tetragonal Y2CoNi3Ge4 (space group P-4m2) by optPBE-vdW → DOS near EF (about ±0.4 eV) 0.561 states/eV per atom, electron spin polarization in an energy window around EF -1.47 %, maximum spin magnetic moment on a single atom 0.731 μB
orthorhombic Cs2Au3Sb4 (space group Fmmm) by r2SCAN+rVV10 → calculated E_gap with SO coupling 0.00 eV
Ba2CaAg2S4 (space group C2/m) by DFT-HSE06 → calculated bandgap 2.46 eV
amorphous silicon-boron-carbon (52 at.% Si, 42 at.% B and 6 at.% C, mass density 2.485 g cm⁻³) by r2SCAN+rVV10 (remark: a learned potential made the glass) → harmonic vibrational heat capacity per unit mass at 100 K 0.263 J g⁻¹ K⁻¹, harmonic vibrational heat capacity per unit mass at 150 K 0.452 J g⁻¹ K⁻¹, harmonic vibrational heat capacity per unit mass at 200 K 0.613 J g⁻¹ K⁻¹, harmonic vibrational heat capacity per unit mass at 250 K 0.741 J g⁻¹ K⁻¹, harmonic vibrational heat capacity per unit mass at 300 K 0.841 J g⁻¹ K⁻¹, harmonic vibrational heat capacity per unit mass at 400 K 0.977 J g⁻¹ K⁻¹
tetragonal Rb2PdI2Br4 (space group I4/mmm) by r2SCAN+rVV10 → elastic stiffness C11 26.1 GPa, elastic stiffness C12 23.4 GPa, elastic stiffness C13 3.9 GPa, elastic stiffness C33 58.9 GPa, elastic stiffness C44 2.1 GPa, elastic stiffness C66 21.3 GPa
orthorhombic SrSeO4 (space group Pbcn) by DFT-HSE06 → calculated lowest direct bandgap 4.19 eV
cubic AlVO4 (space group F-43m), ε_biax = +2% in the (001) plane by r2SCAN-L → strain energy 3.183 meV atom⁻¹, average in-plane stress (σxx + σyy)/2 (tensile > 0) 1.471 GPa
1T-HfS2 by r2SCAN+rVV10 → elastic stiffness C11 153 GPa, elastic stiffness C12 28.6 GPa, elastic stiffness C13 8.2 GPa, elastic stiffness C33 36.7 GPa, elastic stiffness C44 10.3 GPa, elastic stiffness C14 -3.0 GPa
triclinic C27H29NO6S (space group P1) by DFT-r2SCAN → r²SCAN energy gap without spin-orbit interaction 3.38 eV
a-B–C–N (55 at.% B, 28 at.% C and 17 at.% N, mass density 2.530 g cm⁻³) by r2SCAN+rVV10 (remark: a learned potential made the glass) → Cahill-Watson-Pohl minimum thermal conductivity at T = 300 K 1.9 W/(m·K), Cahill–Pohl κ_min(T → ∞) 3.8 W/(m·K), compressional wave velocity 12.3 km s⁻¹, transverse sound velocity 7.18 km s⁻¹
monoclinic Sr2SnF8 (space group Cm) by DFT-r2SCAN → average Bader volume per Sr atom 16.2 Å³, average Bader volume per Sn atom 9.2 Å³, average Bader volume per F atom 13.2 Å³
rhombohedral Na3LuCl6 (space group R-3) by r2SCAN+rVV10 → energy above the hull (EAH) 12 meV atom⁻¹, energy of cohesion 3.92 eV atom⁻¹, density 3.00 g/cm³
monoclinic MnAg2Au8 (space group C2/m) by DFT-r2SCAN → N(EF) with SOC 0.29 per eV per atom
La2NiN2 (space group I4/mmm), neutral N vacancy, 25-atom cell by DFT-r2SCAN → max. displacement of host atoms 0.103 Å
rhombohedral Cd2Zn3S2Te3 (space group R3m), external pressure of 1.5 GPa by DFT-HSE06 (remark: without LO-TO splitting) → top zone-centre optical mode 322 cm⁻¹
Mo-terminated Mo3Si(110)/TiN(001) interface by r2SCAN+rVV10 → W_sep 2.67 J m-2, adhesion energy Wad (capped at twice the metal's surface energy) 2.67 J m-2, equilibrium interfacial distance d0 2.03 Å
monoclinic CuAu6Zn2 (space group C2/m) by DFT-r2SCAN → ε2^inter(3 eV) 8.4, ε2^inter(5 eV) 4.7
rhombohedral Sc4Ni2Rh (space group R-3m) by DFT-r2SCAN → Sc 3d PDOS per atom integrated over occupied states 1.9, centroid of the occupied Sc 3d PDOS (EF = 0) -1.98 eV, Ni 3d PDOS per atom integrated over occupied states 8.9, centroid of the occupied Ni 3d PDOS (EF = 0) -2.20 eV, Rh 4d PDOS per atom integrated over occupied states 8.4, centroid of the occupied Rh 4d PDOS (EF = 0) -2.97 eV
Fm-3m CaS(100) on P-3m1 SrMg2Sb2(0001) by r2SCAN+rVV10 → W_sep 0.790 J m-2, minimum distance across the interface d_min 2.56 Å, interfacial dipole energy -0.823 eV
a-Ge–Si–Se (9 at.% Ge, 14 at.% Si and 77 at.% Se) by a learned potential → density 3.602 g/cm³, atomic density 30.432 atoms/nm³, mean coordination number ⟨r⟩ 2.462
SrAg2Te2 (space group P-3m1), holes by HSE06 + spin-orbit coupling → highest power factor normalised by the relaxation time at 300 K 5.2 ×10¹⁰ W/(m K² s), highest power factor normalised by the relaxation time at 600 K 16 ×10¹⁰ W/(m K² s), highest power factor normalised by the relaxation time at 900 K 28 ×10¹⁰ W/(m K² s)
MoPd14Cu (space group P4/mmm) by DFT-r2SCAN → ε2^inter(0.5 eV) 129, ε2^inter(0.75 eV) 106, ε2^inter(1 eV) 91, ε2^inter(1.25 eV) 58, ε2^inter(1.5 eV) 39, ε2^inter(2 eV) 22
orthorhombic Co2AlO4 (space group Imma) by r2SCAN+U → B/G 2.25, longitudinal sound velocity 8.04 km s⁻¹, transverse elastic wave velocity vt 4.25 km s⁻¹, average sound speed v_avg 4.75 km s⁻¹, Debye temperature (ΘD) 668 K, κph,min 2.1 W/(m·K)
orthorhombic KRb3BrCl3F4 (space group Amm2) by DFT-PBEsol → average high-frequency dielectric constant 2.704, n_avg (long-wavelength limit, mean over directions) 1.644